Simulation summary

| Crystal | Space group | Method | Remark | Result |
|---|---|---|---|---|
| Ag2MgSe4Si | I-42m | HSEsol | - | unit cell volume 392.0 Å³; number of formula units Z 2; volume per atom 24.50 Å³ |
| InNiF6 (indium nickel fluoride) | R-3 | PBEsol | doubtful | unit-cell volume (hexagonal axes) 301.8 Å³; number of formula units Z 3 |
| Si4CGe3 | P-4m2 | PET-OMat-S (machine-learned potential) | - | volume of the unit cell 147.7 Å³; number of atoms in the cell 8 |
| Zn3As2S6 | I-43m | r2SCAN | - | cell volume (44 atoms) 1041 Å³; volume per atom 23.67 Å³ |
| AsGa2In3P4 | Imm2 | PET-MAD-S 1.6 (machine-learned potential) | - | cell volume 478.3 Å³; number of formula units Z 2; volume per atom 23.92 Å³ |
| C4Ge4Si7Ta | P3m1 | PBEsol | - | cell volume 234.6 Å³; number of formula units Z 1; volume per atom 14.66 Å³ |
| ordered Hg0.2Mg0.8S | I-4m2 | HSE06 | - | unit cell volume (20 atoms) 466.3 Å³ |
| intermetallic NbW5 | Cmmm | PBEsol | - | conventional cell volume (Z = 2) 191.3 Å³ |
| Ba4SiGeS4Se4 | Pm | r2SCAN | - | volume of the conventional unit cell (14 atoms) 411.7 Å³; volume per atom 29.41 Å³ |
| CMoNTi | R3m | LDA | - | conventional cell volume (hexagonal axes, Z = 3) 115.7 Å³ |
| C2H4O2SeS | Pc | r²SCAN+rVV10 | - | unit-cell volume 227.2 Å³; number of atoms in the cell 20; volume per atom 11.36 Å³ |
| intermetallic BaPdCdCu | F-43m | PBEsol | - | cell volume V (Z = 4) 356.1 Å³; volume per atom 22.26 Å³ |
| AuSe (gold monoselenide) | C2/m | PBEsol | - | volume of the conventional unit cell 176.0 Å³; number of atoms in the cell 8 |
| Cu2MoO4 (copper molybdenum oxide) | Fddd | r²SCAN+U+rVV10 | - | unit cell volume 889.8 Å³; number of formula units Z 8 |
| NiB (nickel monoboride) | I41/amd | PBE | - | unit cell volume 129.6 Å³; number of atoms in the cell 16; volume per atom 8.100 Å³ |
| GeNi2Ti | Pmmn | MACE-MPA-0 (machine-learned potential) | - | volume of the unit cell 101.7 Å³; number of formula units Z 2 |
| ScNiGe (scandium nickel germanide) | Pnma | r2SCAN | - | conventional cell volume 184.8 Å³; number of atoms in the cell 12; volume per atom 15.40 Å³ |
| CuP2O6 (copper metaphosphate) | Pbam | r2SCAN | - | volume of the conventional unit cell 253.4 Å³; number of atoms in the cell 18 |
| La4SSe3 | Pm-3m | PBEsol | - | conventional cell volume 212.7 Å³; number of formula units Z 1; volume per atom 26.59 Å³ |
| intermetallic HfIn2Al | I-4m2 | LAK | - | unit-cell volume (Z = 2) 170.4 Å³ |
| BrPV2 | Amm2 | PBE | - | volume of the unit cell 144.5 Å³; number of atoms in the cell 8 |
| O2RbSb | P21/m | HSE06+D3 | - | volume of the conventional unit cell (8 atoms) 160.7 Å³ |
| NaRhO2 (sodium rhodium oxide) | R-3m | PBEsol | - | unit cell volume (hexagonal axes, 12 atoms) 159.4 Å³ |
| Nb2Rh2SnGe (niobium rhodium tin germanide) | Pm | r2SCAN | - | unit-cell volume 444.2 Å³; number of atoms in the cell 24 |
| La2Pd2SnAs (lanthanum palladium tin arsenide) | P-6m2 | rev-vdW-DF2 | - | unit cell volume 147.5 Å³; number of formula units Z 1 |
| YNi3Ga9 | R32 | r²SCAN+U | - | unit cell volume (hexagonal axes) 1226 Å³; number of formula units Z 6; volume per atom 15.72 Å³ |
| Ni2AgCuAl6 | P3m1 | r2SCAN | - | unit cell volume (10 atoms) 147.1 Å³ |
| rhombohedral lanthanum gallate | - | MACE-MPA-0 (machine-learned potential) | - | unit-cell volume (hexagonal axes, Z = 6) 363.9 Å³ |
| Y3Cu2In3 | P-62m | PET-OMat-S (machine-learned potential) | - | cell volume 185.0 Å³; number of atoms in the cell 8 |
| intermetallic TaNiCu2 | P4mm | LDA | - | volume of the unit cell 49.23 Å³; number of atoms in the cell 4 |
| intermetallic Na3RbAg2Bi2 | Pm | r2SCAN | - | unit cell volume 246.6 Å³; number of formula units Z 1 |
| pyrochlore Lu2Ge2O7 | Fd-3m | r2SCAN | - | unit cell volume (88 atoms) 952.2 Å³ |